Simulation summary

r2SCAN+rVV10 predicts that C8H14O2N2 in P-1 has a hole effective mass mh* at 5° to the [110] axis of 0.61 m_e and a hole mass 11° off the ab-plane normal of 4.0 m_e. r2SCAN+rVV10 predicts that K3InPa2Te6 (potassium indium protactinium telluride) in C2/m has a hole mass 2° off the ab-plane normal of 1.1 m_e, a b-axis hole effective mass of 2.7 m_e and a hole effective mass mh* at 2° from [100] of 4.3 m_e. r2SCAN gives LaHfF7 (lanthanum hafnium fluoride) in P21 a b-axis hole effective mass of 8.0 m_e. r2SCAN+U+rVV10 predicts that LiMoBr6 in C2/m has a hole effective mass mh* at 9° to the [10−1] axis of 2.0 m_e, a b-axis hole effective mass of 3.3 m_e and a hole effective mass mh* at 8° to the [101] axis of 3.8 m_e. r2SCAN+rVV10 predicts that ZnGaCl4 in P-1 has a hole effective mass mh* at 6° to the [011] axis of 3.8 m_e, an effective mass of holes at 2° to the bc-plane normal of 8.0 m_e and a hole effective mass mh* at 23° to the [01−1] axis of 13 m_e. r2SCAN+U gives Sr2NbVO6 (strontium niobium vanadium oxide) in C2/m a hole mass parallel to the c-axis of 2.4 m_e, a mh* along a of 6.2 m_e and a b-axis hole effective mass of 9.1 m_e. r2SCAN gives AcCuZnP2 (actinium copper zinc phosphide) in P3m1 a mh (∥ ab) of 0.32 m_e and a hole mass parallel to the c-axis of 0.71 m_e. r2SCAN+rVV10 predicts that K2TbYTe4 (potassium terbium yttrium telluride) in P2/m has a mh* along a of 0.38 m_e, a b-axis hole effective mass of 0.38 m_e and an out-of-plane hole effective mass (⊥ ab) of 2.2 m_e. r2SCAN+rVV10 gives SrB2Se6 in Cmce a mh* along a of 0.44 m_e, a hole mass parallel to the c-axis of 0.49 m_e and a b-axis hole effective mass of 0.89 m_e. r2SCAN+rVV10 predicts that CdC12N2H10Br2 in P-1 has a hole effective mass mh* at 2° from [100] of 0.73 m_e, a hole effective mass mh* at 3° to the [01−1] axis of 10 m_e and a hole effective mass mh* at 7° to the [011] axis of 40 m_e. r2SCAN predicts that K2PdO3 (potassium palladium oxide) in P63/mcm has a mh (∥ ab) of 14 m_e and a hole mass parallel to the c-axis of 1.4 m_e. r2SCAN gives Na5AgO4 (sodium silver oxide) in C2/m a b-axis hole effective mass of 7.4 m_e, a hole effective mass mh* at 8° to the [101] axis of 8.4 m_e and a hole effective mass mh* at 8° to the [10−1] axis of 28 m_e. r2SCAN+rVV10 predicts that AlCl4 (aluminum chloride) in C2/m has a mh* along [10−1] of 3.9 m_e and a hole effective mass mh* at 24° to the [101] axis of 38 m_e. r2SCAN predicts that CuZn2InSe4 in I-42m has a mh (∥ ab) of 0.78 m_e and a hole mass parallel to the c-axis of 0.95 m_e. r2SCAN+rVV10 gives C18H22N4O4 in P-1 an effective mass of holes at 14° to the bc-plane normal of 35 m_e. r2SCAN+rVV10 predicts that RbCa2Cl5 (rubidium calcium chloride) in Immm has a mh* along a of 4.7 m_e, a hole mass parallel to the c-axis of 14 m_e and a b-axis hole effective mass of 17 m_e. r2SCAN predicts that α-Li5GaO4 has a hole mass parallel to the c-axis of 4.2 m_e, a mh* along a of 4.3 m_e and a b-axis hole effective mass of 4.5 m_e. r2SCAN+rVV10 predicts that Na2Sr3ThS6 (sodium strontium thorium sulfide) in C2/m has a mh* along a of 1.8 m_e, a b-axis hole effective mass of 2.6 m_e and an out-of-plane hole effective mass (⊥ ab) of 4.4 m_e. r2SCAN+rVV10 predicts that NaReCl6 (sodium rhenium chloride) in C2/m has a mh* (3° from c) of 3.2 m_e, a b-axis hole effective mass of 7.8 m_e and an effective mass of holes at 3° to the bc-plane normal of 14 m_e. r2SCAN+rVV10 predicts that C3HO6Tb in Pnma has a mh* along a of 1.0 m_e, a hole mass parallel to the c-axis of 7.6 m_e and a b-axis hole effective mass of 28 m_e. r2SCAN+U+rVV10 predicts that Cs3MnCl7 (cesium manganese chloride) in P4/mbm has a mh (∥ ab) of 4.8 m_e and a hole mass parallel to the c-axis of 2.9 m_e. r2SCAN+rVV10 predicts that C11H12ClNO3 in P-1 has a hole effective mass mh* at 13° to the [01−1] axis of 1.9 m_e and a hole effective mass mh* at 13° to the [110] axis of 5.6 m_e. r2SCAN+rVV10 gives BaYAgS3 (barium yttrium silver sulfide) in P21/m a b-axis hole effective mass of 0.48 m_e, an effective mass of holes at 9° to the bc-plane normal of 3.2 m_e and a mh* (9° from c) of 11 m_e. r2SCAN+rVV10 predicts that Ca2SnSe4 (calcium tin selenide) in Pbam has a b-axis hole effective mass of 0.64 m_e, a hole mass parallel to the c-axis of 0.92 m_e and a mh* along a of 2.7 m_e. r2SCAN predicts that Ca4SbPO in I4mm has a mh (∥ ab) of 0.34 m_e and a hole mass parallel to the c-axis of 2.0 m_e. r2SCAN+U predicts that AgVO(AsO4) in C2/c has a mh* (9° from c) of 3.7 m_e, an effective mass of holes at 9° to the bc-plane normal of 5.4 m_e and a b-axis hole effective mass of 6.2 m_e. r2SCAN+rVV10 gives RbCeCdSe3 (rubidium cerium cadmium selenide) in Cmcm a mh* along a of 30 m_e. r2SCAN predicts that SnW2O8 (tin tungsten oxide) in P2/c has a b-axis hole effective mass of 4.8 m_e, a hole effective mass mh* at 11° to the [10−1] axis of 7.4 m_e and an effective mass of holes at 30° to the bc-plane normal of 12 m_e. r2SCAN gives LiLaOS in P4/nmm a mh (∥ ab) of 1.4 m_e and a hole mass parallel to the c-axis of 1.7 m_e. r2SCAN predicts that FrAcF4 in P4/mmm has a mh (∥ ab) of 5.8 m_e and a hole mass parallel to the c-axis of 1.4 m_e. r2SCAN gives K6AuH2F3 in C2/m a b-axis hole effective mass of 2.1 m_e and a hole effective mass mh* at 22° to the [101] axis of 2.8 m_e. r2SCAN+rVV10 predicts that ZrMo2O8 (zirconium molybdenum oxide) in C2/m has a hole mass 16° off the ab-plane normal of 1.9 m_e, a hole effective mass mh* at 16° from [100] of 4.1 m_e and a b-axis hole effective mass of 4.5 m_e.